r²SCAN gives Zn₆CuY [#166] an intensity reflection coefficient at 450 nm of 59 %, an intensity reflection coefficient at 550 nm of 53 %, an intensity reflection coefficient at 633 nm of 60 % and an intensity reflection coefficient at 650 nm of 64 %. r²SCAN gives Ni₂MgH₃ [#64] a ΔE_f of -0.20 eV per atom. r²SCAN+U predicts that Fe2OF3 [Imma] has a shear modulus of 46.8 GPa, an elastic modulus of 126 GPa, a lateral contraction ratio ν of 0.34, a density of 4.41 g/cm^3, a modulus of hydrostatic compression of 131 GPa and a universal anisotropic index of 1.3. HSE06 with spin–orbit coupling predicts that electrons in the conduction band of Ba₂PCl [#166] has a thermopower at 900 K for a doping level of 1e+18 cm⁻³ of -651 μV/K, a thermopower at 900 K for a doping level of 1e+19 cm⁻³ of -454 μV/K, a thermopower at 900 K for a doping level of 1e+20 cm⁻³ of -260 μV/K and a thermopower at 900 K for a doping level of 1e+21 cm⁻³ of -98 μV/K. r²SCAN+U predicts that ZrSc₂CoO₆ [#54] has a calculated energy band gap of 3.36 eV. r²SCAN gives FeCo3 [P4/nmm] a hyperbolic window width of 0.00 eV and an average interband dielectric loss factor ε″ over the 800–2500 nm band of 22. r²SCAN+rVV10 with HSE06 band edges gives a Ga_Ge center in GeSb₂Te₄ [#160] (defect formation energy minimized over growth conditions) a formation energy for E_F in the middle of the band gap of 0.32 eV. r²SCAN predicts that NaHoWO₈Se [#82] has an energy difference between the first and second conduction bands of 0.09 eV, a m_h* of 6.2 m0, a hole DOS mass m_dh of 19 m0 and an effective density of states at the valence band edge at 300 K of 2e+21 per cm³. r²SCAN predicts that AlRu₂Y₂ [#71] has an EFG tensor eigenvalue V_zz for Al of 4.09 ×10²¹ V/m², an aluminum electric field gradient (EFG) asymmetry parameter of 0.53, an unsigned quadrupole coupling constant (QCC) of Al of 14.5 MHz and a highest Al NQR frequency of 4.15 MHz. r²SCAN+rVV10 gives LiScUSe4 [Imma] a magnetic moment of 0.00 μB per atom. r²SCAN with HSE06 band edges predicts that O vacancy in DyOF [R-3m] (remark: further charges may be stable; 4f levels left out) has a (-1/-2) level relative to the valence band maximum of 6.16 eV and a (-1/-2) level's depth below the conduction band minimum of 0.51 eV. PET-OMAD-S (machine-learned potential) gives Ta5Nb2MoC8 [Pm] a transverse elastic wave velocity in the polycrystal of 3.365 km/s and an elastic Debye temperature θ_D of 499.9 K.